C32H28Cl2CuN4O2 [P-1] by HSE06 → highest Cu on-site moment magnitude within atom-centered spheres 0.67 μB
MgO10V4 [No. 38] by r2SCAN+U shifted to the HSE06 gap → calculated onset energy in excess of the band gap E_g 0.37 eV, E_onset (direct absorption, α = 10/μm) 4.27 eV, α_direct at λ = 589 nm 0.069 per μm, ideal PCE at 0.5 μm absorber thickness (direct transitions only) 5.7 %